First-principles data

Q: What does r²SCAN+U give for strontium iron molybdate in P2_1/c?
A: The unit cell volume (Z = 2) is 250.2 Å³.

Task: estimate the r2SCAN meta-GGA result for CdHgZn2Te3Se in Cm.
Answer: cell volume V (16 atoms) 485.8 Å³

Task: estimate the SOGGA11 result for the W-Nb compound W4Nb3 in R3m.
Answer: unit cell volume (hexagonal axes, 21 atoms) 350.5 Å³ and volume per atom 16.69 Å³

Task: estimate the r2SCAN meta-GGA result for LiPaF6 (lithium protactinium fluoride) in Fm-3m.
Answer: volume of the unit cell (Z = 4) 558.4 Å³

Task: estimate the r²SCAN+rVV10 result for Na2HgGeBr6 in R3.
Answer: volume of the conventional unit cell (hexagonal axes) 900.6 Å³ and number of atoms in the cell 30

Task: estimate the rVV10 result for Hf2Zr2Se3S2Te3 in Pm.
Answer: unit-cell volume 332.9 Å³, number of atoms in the cell 12 and volume per atom 27.74 Å³

Task: estimate the PET-OMat-S+D3(BJ) (machine-learned potential) result for WMoS3Te in P3m1.
Answer: cell volume (6 atoms) 114.2 Å³ and volume per atom 19.04 Å³

Q: What does DFT (PBEsol) give for the Mn-Zn compound Mn8Zn in I4/mmm?
A: The volume of the conventional unit cell (18 atoms) is 195.0 Å³.